Calculated properties

cristobalite-like GeSe2 in I-42d | AMSET (on r²SCAN's bands) | μe in the photodiode 31.0 cm2/V·s | mobility μp of holes in the photodiode material 30.7 cm2/V·s